We ran r2SCAN on h-TiAl2 and found that its mean Bader charge (Ti) is 0.86 e and its mean Bader charge (Al) is -0.43 e.
When Hf4Mo5Mn3 [P-6m2] is calculated with r2SCAN, the largest atomic moment is 3.17 μB, the magnetisation is 0.00 T, the size of the spin polarisation at Fermi level is 0.00 % and the lead of parallel spins over the best other order is -111.1 meV per magnetic atom.
We ran r2SCAN on Er1 Mn2 Si2(103) surface [I4/mmm, No. 139] and found that its work function is 3.86 eV.
When Al1 C2 V3 [P6_3/mmc, No. 194] is calculated with r2SCAN+DMFT at 600 K with a fixed double counting, the magnetic ions' share of the states at the poorer edge of the gap by DMFT, taken as 0 if there is no gap or a wide band sets it is 0.00 %.
When Au1 Cs1 Mg1 Se2 [Cmme, No. 67] is calculated with r2SCAN+rVV10, the hole mass (along a) is 0.28 m_e, the hole mass (along c) is 2.0 m_e and the hole mass (along b) is 7.9 m_e.
When defect chalcopyrite manganese thiogallate (biaxially strained by +3% in the (001) plane) is calculated with PBEsol+DMFT, the largest lasting moment of a d shell in the paramagnet is 4.799 μB and the largest instantaneous moment of a d shell is 4.820 μB.
We ran PBEsol on GeMg4O5 [I4/mmm] and found that its volume is 10.3 Å³ per atom.
We ran LDA on the (110) surface of RhZnSb [F-43m] (12.8 Å film) (remark: doubtful: it includes the strain energy of another functional's geometry) and found that its surface energy is 1.16 J/m².
We ran r2SCAN+rVV10 on Hf3 Sc1 Te8 [R-3m, No. 166] and found that its nearest neighbours (Hf–Te) is 2.87 Å and its nearest neighbours (Sc–Te) is 2.90 Å.
We ran r2SCAN on Al3 As5 B2 [I-4m2, No. 119] (remark: doubtful) and found that its static permittivity is 10.7.
When a neutral Xe interstitial in Ti2Cl3I3 [Amm2] (32-atom cell, from the pure elements) is calculated with rVV10, the defect formation energy is 1.70 eV.
We ran r2SCAN+U on Mg1 Ni2 O3(103) surface [Immm, No. 71] (outermost layer Mg1 Ni2 O3, subsurface Mg1 Ni2 O3, from the bulk band edges) and found that its surface electron affinity is 1.46 eV.
We ran r2SCAN on Ca2 Ga6 La1 [P6/mmm, No. 191] and found that its quadrupole coupling size (Ga) is 12.1 MHz and its highest NQR line (Ga) is 6.88 MHz.
When Cu1 Si4 Zr2 [Cmcm, No. 63] is calculated with r2SCAN, the volume is 16.0 Å³ per atom.
We ran r2SCAN+rVV10 on Ag1 Te2 Zn1 [I-42d, No. 122] and found that its bulk modulus is 50 GPa.
We ran r2SCAN on Re2C [P63/mmc] and found that its volume is 11.5 Å³ per atom.
When Ba1 In2 S2 Te2 [Cccm, No. 66] is calculated with r2SCAN+rVV10, the energy above hull is 46 meV/atom, the cohesive energy is 3.77 eV/atom, the density is 4.88 g/cm³ and the formation energy with spin-orbit coupling is -1.098 eV/atom.
When F6 Fe2 Mg1 [Pnnm, No. 58] is calculated with r2SCAN+U, the energy of formation is -2.89 eV per atom.
When Cd1 Mg3 Te4 [P-4m2, No. 115] is calculated with r2SCAN and r2SCAN+rVV10, the static permittivity is 7.9.
We ran r2SCAN on Cu1 Ru1 Zn1 [P4/nmm, No. 129] and found that its mean Bader charge (Ru) is -0.13 e, its mean Bader charge (Cu) is -0.08 e and its mean Bader charge (Zn) is 0.21 e.
When Ca3 Pb1 S4 [Pmmm, No. 47] is calculated with r2SCAN shifted to the HSE06 gap, the refractive index at 589 nm (along a) is 2.53, the refractive index at 589 nm (along b) is 2.93 and the refractive index at 589 nm (along c) is 2.55.
We ran r2SCAN+rVV10 on Ag1 Se2 Te1 Y4 [P2/m, No. 10] and found that its states at the Fermi level is 0.56 per eV per atom.
When Au1 O1 Se1 Y1 [Cmme, No. 67] is calculated with r2SCAN, the hole mass (along b) is 0.12 m_e and the hole mass (along a) is 2.7 m_e.
We ran r2SCAN on F5 In1 Zn1 [C2/c, No. 15] and found that its elastic constant (C11) is 186 GPa, its elastic constant (C12) is 47.7 GPa, its elastic constant (C13) is 67.7 GPa, its elastic constant (C22) is 164 GPa, its elastic constant (C23) is 88.6 GPa and its elastic constant (C33) is 146 GPa.
When the (001) surface of AsSF [P212121] is calculated with r2SCAN+rVV10, the surface energy is 0.20 J/m².
We ran r2SCAN+U+rVV10 on I4 Mg1 Ni1 [P2/m, No. 10] and found that its energy above hull is 15 meV/atom, its density is 5.09 g/cm³ and its formation energy with spin-orbit coupling is -0.721 eV/atom.
When a Cu(100) [Fm-3m]/TiO2(112) [I4_1/amd] junction is calculated with r2SCAN+rVV10 (remark: this method failed a lab check: work of separation), the work of separation is 0.83 J/m².
We ran MACE-MPA-0 (machine-learned potential) on Ag2 Mg1 Si1 Te4 [I-42m, No. 121] and found that its lowest optical phonon at the zone centre (negative if imaginary) is 37.04 cm⁻¹.
When In1 Li4 Mg1 Pt2 [P-4m2, No. 115] is calculated with r2SCAN, the colour CIELAB (L*) is 89, the colour CIELAB (a*) is -3, the colour CIELAB (b*) is 17 and the colour CIELAB (C*) is 18.
When Rb2PdTe2 [Immm] is calculated with r2SCAN+rVV10, the field gradient Vzz (Rb) is 3.64 ×10²¹ V/m², the field gradient's asymmetry (Rb) is 0.40, the quadrupole coupling size (Rb) is 11.8 MHz, the highest NQR line (Rb) is 6.03 MHz, the field gradient Vzz (Te) is -30.7 ×10²¹ V/m² and the field gradient's asymmetry (Te) is 0.01.
We ran r2SCAN on PdCuSb4 [P21/c] and found that its resistivity times mean free path along worst axis is 17.4 ×10⁻¹⁶ Ω m².
When holes in tetragonal barium magnesium disilicate is calculated with HSE06 + spin-orbit coupling (remark: The holes are so heavy that they may hop rather than move in bands, which the calculation assumes), the Seebeck coefficient at 900 K (doping 1e+18 per cm³) is 858 μV/K, the Seebeck coefficient at 900 K (doping 1e+19 per cm³) is 659 μV/K, the Seebeck coefficient at 900 K (doping 1e+20 per cm³) is 461 μV/K and the Seebeck coefficient at 900 K (doping 1e+21 per cm³) is 262 μV/K.